DFT results

| Crystal | Symmetry | Case | Method | Remark | Result |
|---|---|---|---|---|---|
| delafossite EuCuO2 | - | - | r²SCAN+U | - | V_zz at the Cu nucleus -11.2 ×10²¹ V/m²; η of the EFG at Cu 0.00; absolute value of eQV_zz/h at the copper nucleus 59.5 MHz; highest ν_NQR(Cu) 29.8 MHz; V_zz at the O nucleus 5.08 ×10²¹ V/m²; η of the EFG at O 0.00 |
| Co2CuSnGe | #51 | - | r²SCAN + SOC | - | magnetic polarization J (spin only) 0.19 T |
| Cu3Zn3In | #107 | (001) slab | r²SCAN | - | E_surf 0.68 J/m^2 |
| Zr2Se2S | C2/m | - | r²SCAN | - | plasma frequency ω_p 3.76 eV; root-mean-square Fermi velocity 4.87 ×10⁵ m/s; product of resistivity and mean free path 18.2 ×10⁻¹⁶ Ω m²; lowest free-carrier plasma energy 2.94 eV; largest principal plasma frequency 4.14 eV; ρλ along the most favorable axis 16.0 ×10⁻¹⁶ Ω m² |
| Cs2TcBrCl5 | #107 | - | r²SCAN+rVV10 | - | CBM effective mass 4.80 m0 |
| PtGe2(101) contact on La2SiO5(010) | - | - | r²SCAN+rVV10 with HSE06 band edges | this method failed a lab check: a barrier's change between two metals on one substrate | n-type Schottky barrier height 2.63 eV; p-type Schottky barrier height 3.61 eV |
| Pt6InAs | #123 | - | r²SCAN | - | ⟨V_Bader⟩(Pt) 16.8 Å^3; ⟨V_Bader⟩(In) 12.8 Å^3; ⟨V_Bader⟩(As) 13.6 Å^3 |
| V4W | #166 | at p = 4.5 GPa | r²SCAN | - | volume per atom 13.6 Å^3/atom |